[r2SCAN+rVV10] Al2MgTe4 [I-42m, #121]: density = 4.37 g/cm³, energy above competing phases = 17 meV/atom, cohesive energy = 3.43 eV/atom
[r2SCAN meta-GGA] Ga3Co4Mn [R-3m, #166], -2.4% isotropic strain within the (0001) plane: strain normal to the (0001) plane = 1.602 %
[r2SCAN+U] Cu2CrTi3P6O24 [R3, #146]: formation energy = -2.53 eV per atom
[SCAN+rVV10] AlInScAg [Pmmm, #47], uniaxially strained by +1.5% along [010]: density of states within about 0.2 eV of the Fermi level = 0.489 states/eV per atom, mean Fermi velocity = 6.563 10⁵ m/s, energy relative to the unstrained cell = 1.333 meV/atom, uniaxial stress, positive in tension = 1.796 GPa
[GGA-PBEsol] SnHgSeTe [P3m1, #156]: density of states within about 0.4 eV of the Fermi level = 0.235 states/eV per atom
[HSE06 + SOC] Be2PN3 [Cmc21], holes: Seebeck coefficient at 600 K (doping 1e+18 per cm³) = 664 μV/K, Seebeck coefficient at 600 K (doping 1e+19 per cm³) = 467 μV/K, Seebeck coefficient at 600 K (doping 1e+20 per cm³) = 277 μV/K, Seebeck coefficient at 600 K (doping 1e+21 per cm³) = 138 μV/K
[HSE06 hybrid DFT] CrZn2Tl2Se4 [C2/m, #12]: calculated least direct gap = 2.12 eV, calculated band gap with spin-orbit coupling = 1.46 eV
[r2SCAN meta-GGA] ZnGa8Al5 [I-4]: plasma frequency = 5.33 eV, rms Fermi velocity = 7.42 ×10⁵ m/s, resistivity times mean free path = 13.8 ×10⁻¹⁶ Ω m², lowest plasma frequency = 5.23 eV, highest plasma frequency = 5.52 eV, resistivity times mean free path along best axis = 13.1 ×10⁻¹⁶ Ω m²
[r2SCAN meta-GGA] Ti3N [R-3c]: mean interband ε2 from 800 to 2500 nm = 31
[rev-vdW-DF2] ScTeSe4(110) [C2/m, #12]: surface energy = 0.28 J/m²
[r2SCAN meta-GGA] CaYAuTe3 [Cmcm]: r2SCAN gap without the coupling = 0.86 eV
[r2SCAN meta-GGA] CuIrTiMg [F-43m, #216]: states at the Fermi level = 0.56 per eV per atom
[GGA-PBEsol] HgCdSeTe [R3m, #160], +2% isotropic strain within the (0001) plane: lowest optical phonon at the zone centre (negative if imaginary) = 20.53 cm⁻¹
[r2SCAN meta-GGA] Bi2Ti4N [I4/mmm, #139]: net magnetic moment = 0.00 μB per atom
[r2SCAN meta-GGA] In6NbTi5 [Immm, #71]: elastic constant (C44) = 82.7 GPa, elastic constant (C55) = 79.9 GPa, elastic constant (C66) = 83.1 GPa
[r2SCAN meta-GGA] PtRh4Fe3 [Pmma, #51]: states at Fermi level with spin-orbit coupling = 0.75 per eV per atom, cohesive energy with spin-orbit coupling = 5.13 eV/atom
[r2SCAN+rVV10] AlZnAsSe(11-20) [R3m, #160]: surface ionization energy = 5.79 eV
[HSE06, with r2SCAN's spin-orbit correction] Ca2Sb2S5 [P2_1/c, #14]: calculated band gap in the photodiode = 2.08 eV
[HSE03] InPtTh [P-62m, #189]: density of states within about 0.2 eV of the Fermi level = 0.359 states/eV per atom
[GGA-PBEsol] SnTiS3Se, neutral v_S defect (site 4 of 6) in a sheet, periodic cell with 36 atoms (remark: doubtful): work function = 5.44 eV
[r2SCAN meta-GGA] ZrInRa2O6 [Fm-3m, #225]: site moments (O) = 0.17 μB
[rev-vdW-DF2+SOC] Mn3CrTe8 [R-3m, #166]: net magnetic moment = 0.92 μB per atom
[HSE06 hybrid DFT] In2ZrF6 [P-3m1]: calculated band gap = 1.47 eV
[r2SCAN meta-GGA] Mn2Ba2OSe2F2 [I4/mmm, #139]: elastic constant (C11) = 118 GPa, elastic constant (C12) = 61.6 GPa, elastic constant (C13) = 44.6 GPa, elastic constant (C33) = 73.6 GPa, elastic constant (C44) = 37.7 GPa, elastic constant (C66) = 45.1 GPa